First-principles data

* ScYAs in I4/mmm, no. 139: r²SCAN bandwidth of spin-wave excitations 640 meV
* TiFe2Sr3O9 in P4/mmm, no. 123: r²SCAN bandwidth of spin-wave excitations 252 meV